Simulation summary

1. Ni2ZnSb [Fm-3m]: r2SCAN density 9.28 g/cm³, energy above competing phases 175 meV/atom, cohesive energy 3.41 eV/atom, states at Fermi level 0.33 per eV per atom
2. TiCuSiAs [P4/nmm, No. 129]: r2SCAN+rVV10 density 6.17 g/cm³, energy above competing phases 37 meV/atom, cohesive energy 4.76 eV/atom, states at Fermi level 0.24 per eV per atom
3. La2Co2O5 [Ima2, No. 46]: r2SCAN+U density 6.40 g/cm³, energy above competing phases 25 meV/atom
4. LiRh2Zn [Fm-3m, No. 225]: r2SCAN density 9.00 g/cm³, cohesive energy 3.69 eV/atom, states at Fermi level 0.96 per eV per atom
5. tetragonal WSi2 [I4/mmm]: r2SCAN density 9.90 g/cm³, energy above competing phases -101 meV/atom, cohesive energy 6.08 eV/atom, states at Fermi level 0.06 per eV per atom [measured: density 9.857 g/cm³ (tetragonal)]
6. TlCuTe [P4/nmm, No. 129]: r2SCAN density 8.16 g/cm³, energy above competing phases 56 meV/atom, cohesive energy 2.92 eV/atom
7. CsRhO2 [P63/mmc, No. 194]: r2SCAN+rVV10 density 7.62 g/cm³, energy above competing phases 106 meV/atom, cohesive energy 4.21 eV/atom
8. CsBiKrF6 [F-43m, No. 216]: r2SCAN density 3.58 g/cm³, energy above competing phases 25 meV/atom, cohesive energy 3.04 eV/atom